Computed values

According to DFT-r2SCAN, TaVCr (space group Imma) has a mean Bader effective charge Q_B of Ta of 0.47 e, a mean Bader effective charge Q_B of V of 0.20 e and a mean Bader effective charge Q_B of Cr of -0.68 e. At the r2SCAN+rVV10 level, Ca2PdSb2 (space group C2/m) shows a mean Bader effective charge Q_B of Ca of 1.39 e, a mean Bader effective charge Q_B of Pd of -0.84 e and a mean Bader effective charge Q_B of Sb of -0.97 e. According to DFT-r2SCAN, Ca2MnCu3As4 (space group P-4m2) has a mean Bader effective charge Q_B of Ca of 1.45 e, a mean Bader effective charge Q_B of Mn of 0.76 e, a mean Bader effective charge Q_B of Cu of 0.02 e and a mean Bader effective charge Q_B of As of -0.93 e. According to DFT-r2SCAN, Lu5Pd2Sb (space group I4/mcm) has a mean Bader effective charge Q_B of Lu of 1.32 e, a mean Bader effective charge Q_B of Pd of -2.16 e and a mean Bader effective charge Q_B of Sb of -2.17 e.